Computed values

r2SCAN+rVV10 run on I4/m Nb5Se4(110) on P212121 Ag2SiO3(001) finished: shortest film–substrate distance = 1.96 Å, interface dipole potential step ΔV = -0.52 eV
r2SCAN on a learned potential's paths run on triclinic ordered Hf0.75Ti0.25O2 (#2), O diffusion via vacancies, ion charge: -2, path: the easiest finished: migration barrier = 0.82 eV
DFT-PBEsol run on tetragonal Ni5GaP (#123), biaxially strained by +2% in the (100) plane, cell otherwise fixed finished: density of states within about 0.2 eV of the Fermi energy = 0.199 states/eV per atom, energy difference ΔE with respect to the unstrained lattice = 11.87 meV/atom, average in-plane stress (σ_xx + σ_yy)/2 (tensile > 0) = 8.428 GPa
DFT (r2SCAN) run on tetragonal MgTi2Au (#139) finished: density = 7.58 g/cc, E_hull (compound itself excluded from the hull) = 116 meV/atom, cohesive energy E_c = 3.91 eV atom⁻¹, DOS at E_F = 0.67 per eV per atom
mBEEF run on orthorhombic ordered Sn0.5Ge0.5O2 (#65), under biaxial strain of -1.2% in the (100) plane finished: reciprocal of the direction-averaged inverse hole effective mass = 1.382 m0, energy difference ΔE with respect to the unstrained lattice = 7.279 meV/atom, average in-plane stress (σ_xx + σ_yy)/2 (tensile > 0) = -6.673 GPa
r2SCAN+rVV10 run on triclinic C26H8F2N4S4 (#2) finished: splitting of the top two valence bands = 0.27 eV
DFT (r2SCAN) run on dellaite (Ca6Si3O11(OH)2) finished: stiffness matrix element C44 = 44.2 GPa, stiffness matrix element C55 = 53.5 GPa, stiffness matrix element C66 = 39.9 GPa, stiffness matrix element C14 = -4.7 GPa, stiffness matrix element C15 = -1.2 GPa, stiffness matrix element C16 = 7.6 GPa
r2SCAN with HSE06 band edges run on Sr3WO6 (P21/c), interstitial H (remark: further charges may be stable) finished: zero-phonon line for hole capture in charge state 0 = 3.55 eV, free-to-bound emission peak (radiative hole capture, initial q = 0) = 2.71 eV, full width at half maximum of the emission band at 300 K for hole capture at charge 0 = 0.64 eV
hybrid DFT (HSE06) run on Zr6N5 (C2/m), (110) surface, 9.3 Å film finished: work function = 3.29 eV
BEEF-vdW run on cubic Ba4Ag3Ge20 (#223) finished: heat of formation = -0.25 eV atom⁻¹
DFT (r2SCAN) run on cubic Be3ZnPo4 (#215) finished: shear modulus of elasticity = 29 GPa, Young's modulus = 73 GPa
DFT (r2SCAN) run on monoclinic Mg3Au4Zn2 (#12) finished: electron occupation of the 5d subshell per gold atom = 9.8, occupied Au 5d band centre relative to E_F = -5.16 eV, electron occupation of the 3d subshell per zinc atom = 10, occupied Zn 3d band centre relative to E_F = -7.81 eV
DFT (r2SCAN) run on MgSc2SnN4 (I-42m) finished: V/N = 14.3 Å3/atom
DFT (r2SCAN) run on tetragonal Zn2GeSe4 (#121) finished: bulk-to-shear modulus ratio = 1.72, longitudinal wave speed c_L = 3.80 km s⁻¹, transverse sound velocity = 2.17 km s⁻¹, mean sound speed = 2.42 km s⁻¹, θ_D = 248 K, amorphous limit of the lattice thermal conductivity = 0.54 W/m·K
DFT (r2SCAN) run on monoclinic Pt3Bi4 (#12) finished: reflectivity at 450 nm = 57 %, reflectivity at 550 nm = 65 %, reflectivity at 633 nm = 68 %, reflectivity at 650 nm = 69 %
r2SCAN+U run on monoclinic Sr4MoO6 (#15), (001)-oriented surface, terminated by Sr over 2 O, from the bulk band edges finished: CBM depth below vacuum = 1.51 eV